L11 AgPt [R-3m, no. 166] by r2SCAN → Pt 5d orbital occupancy per atom 9.1, band center ε_5d − E_F of occupied Pt states -2.83 eV, Ag 4d orbital occupancy per atom 9.9, band center ε_4d − E_F of occupied Ag states -4.50 eV
CaGaLaPd [F-43m, no. 216] by r2SCAN → Ga 4s orbital occupancy per atom 1.4, band center ε_4s − E_F of occupied Ga states -5.95 eV, Ga 4p orbital occupancy per atom 2.4, band center ε_4p − E_F of occupied Ga states -1.37 eV
Eu3MnO6 [R-3, no. 148] by r²SCAN+U → Eu 5d orbital occupancy per atom 1.1, band center ε_5d − E_F of occupied Eu states -3.97 eV, Eu 4f orbital occupancy per atom 6.4, band center ε_4f − E_F of occupied Eu states -0.89 eV, Mn 3d orbital occupancy per atom 4.8, band center ε_3d − E_F of occupied Mn states -5.20 eV
Np3Rb4S8U [R-3m, no. 166] by r²SCAN+rVV10 → Np 5f orbital occupancy per atom 4.2, band center ε_5f − E_F of occupied Np states -1.23 eV, S 3p orbital occupancy per atom 4.8, band center ε_3p − E_F of occupied S states -3.86 eV
Rb2Hg3ZnF12 [R-3m] by r2SCAN → Rb 4p orbital occupancy per atom 6.0, band center ε_4p − E_F of occupied Rb states -8.55 eV, Hg 5d orbital occupancy per atom 9.7, band center ε_5d − E_F of occupied Hg states -4.59 eV, Zn 3d orbital occupancy per atom 9.8, band center ε_3d − E_F of occupied Zn states -3.93 eV
Pd7InSe2 [I4/mmm] by r2SCAN → Se 4p orbital occupancy per atom 4.3, band center ε_4p − E_F of occupied Se states -5.45 eV
O6Ti2Zr [P1, no. 1] by r2SCAN → Zr 4d orbital occupancy per atom 1.7, Zr 4d-band center vs. VBM (occupied states) -3.27 eV, Ti 3d orbital occupancy per atom 1.9, Ti 3d-band center vs. VBM (occupied states) -3.12 eV, O 2p orbital occupancy per atom 4.9, O 2p-band center vs. VBM (occupied states) -2.28 eV
Nb5P3 [Pnma, no. 62] by r2SCAN → Nb 4d orbital occupancy per atom 4.4, band center ε_4d − E_F of occupied Nb states -3.02 eV, P 3p orbital occupancy per atom 3.5, band center ε_3p − E_F of occupied P states -4.94 eV
Zr2AlSn [P21/m] by r2SCAN → Zr 4d orbital occupancy per atom 3.1, band center ε_4d − E_F of occupied Zr states -1.60 eV, Al 3p orbital occupancy per atom 2.3, band center ε_3p − E_F of occupied Al states -2.46 eV, Sn 5s orbital occupancy per atom 1.2, band center ε_5s − E_F of occupied Sn states -8.09 eV
Ag2O7S2 [P-1, no. 2] by r2SCAN → Ag 4d orbital occupancy per atom 9.9, Ag 4d-band center vs. VBM (occupied states) -0.91 eV, S 3p orbital occupancy per atom 1.1, S 3p-band center vs. VBM (occupied states) -6.79 eV, O 2p orbital occupancy per atom 4.7, O 2p-band center vs. VBM (occupied states) -4.02 eV
CaGeO5Ti [C2/c, no. 15] by r2SCAN → O 2p orbital occupancy per atom 5.0, O 2p-band center vs. VBM (occupied states) -2.15 eV
Ge2In6Pd [P-62m, no. 189] by r2SCAN → Pd 4d orbital occupancy per atom 9.3, band center ε_4d − E_F of occupied Pd states -3.55 eV, In 5s orbital occupancy per atom 1.2, band center ε_5s − E_F of occupied In states -4.80 eV, In 5p orbital occupancy per atom 1.7, band center ε_5p − E_F of occupied In states -4.05 eV
Na2PdBr6 [P21/c] by r²SCAN+rVV10 → Pd 4d orbital occupancy per atom 8.5, Pd 4d-band center vs. VBM (occupied states) -3.32 eV, Br 4p orbital occupancy per atom 5.4, Br 4p-band center vs. VBM (occupied states) -1.46 eV
Ca3Sn4 [Immm, no. 71] by r2SCAN → Sn 5s orbital occupancy per atom 1.6, band center ε_5s − E_F of occupied Sn states -7.59 eV, Sn 5p orbital occupancy per atom 3.4, band center ε_5p − E_F of occupied Sn states -2.52 eV
AgSr4Zn3 [Pmm2, no. 25] by r2SCAN → Ag 4d orbital occupancy per atom 9.9, band center ε_4d − E_F of occupied Ag states -5.14 eV, Zn 3d orbital occupancy per atom 10, band center ε_3d − E_F of occupied Zn states -7.38 eV
Sr2NiIr3Sb4 [P-4m2] by r2SCAN → Sb 5p orbital occupancy per atom 3.6, band center ε_5p − E_F of occupied Sb states -3.97 eV
K2NpO4Sr [P2/m, no. 10] by r²SCAN+U → K 3p orbital occupancy per atom 5.9, K 3p-band center vs. VBM (occupied states) -14.07 eV, Np 6d orbital occupancy per atom 1.5, Np 6d-band center vs. VBM (occupied states) -3.46 eV, Np 5f orbital occupancy per atom 3.8, Np 5f-band center vs. VBM (occupied states) -1.02 eV
C6H8N2O2 [P-1, no. 2] by r²SCAN+rVV10 → C 2p orbital occupancy per atom 2.5, C 2p-band center vs. VBM (occupied states) -5.01 eV, H 1s orbital occupancy per atom 0.6, H 1s-band center vs. VBM (occupied states) -5.42 eV, O 2p orbital occupancy per atom 4.7, O 2p-band center vs. VBM (occupied states) -3.26 eV
RaTe2 [I4/mcm, no. 140] by r²SCAN+rVV10 → Te 5s orbital occupancy per atom 1.9, Te 5s-band center vs. VBM (occupied states) -10.87 eV, Te 5p orbital occupancy per atom 4.8, Te 5p-band center vs. VBM (occupied states) -2.34 eV
CaHISe [P6_3mc, no. 186] by r²SCAN+rVV10 → H 1s orbital occupancy per atom 0.6, H 1s-band center vs. VBM (occupied states) -4.15 eV, Se 4p orbital occupancy per atom 5.0, Se 4p-band center vs. VBM (occupied states) -1.47 eV, I 5p orbital occupancy per atom 5.7, I 5p-band center vs. VBM (occupied states) -1.28 eV
IrLaPRhSn [P4/nmm, no. 129] by r2SCAN → Ir 5d orbital occupancy per atom 7.8, band center ε_5d − E_F of occupied Ir states -3.65 eV, Sn 5s orbital occupancy per atom 1.3, band center ε_5s − E_F of occupied Sn states -8.00 eV, Sn 5p orbital occupancy per atom 2.7, band center ε_5p − E_F of occupied Sn states -3.67 eV
elpasolite Cs2F6KYb by r2SCAN → Yb 4f orbital occupancy per atom 13, Yb 4f-band center vs. VBM (occupied states) -1.08 eV, F 2p orbital occupancy per atom 5.7, F 2p-band center vs. VBM (occupied states) -2.92 eV
InNi2S3 [P-3m1, no. 164] by r2SCAN → Ni 3d orbital occupancy per atom 8.6, band center ε_3d − E_F of occupied Ni states -2.76 eV, In 5s orbital occupancy per atom 1.4, band center ε_5s − E_F of occupied In states -5.10 eV, In 5p orbital occupancy per atom 1.5, S 3p orbital occupancy per atom 4.6
Ca6PdSr2 [Fm-3m, no. 225] by r2SCAN → Pd 4d orbital occupancy per atom 9.7, band center ε_4d − E_F of occupied Pd states -3.30 eV